Simulation summary

crystal  symmetry  method  volume of the conventional unit cell [Å³]  number of atoms in the cell
cubic ordered Hg0.5Cd0.5Te  P213, #198  r2SCAN  513.1  16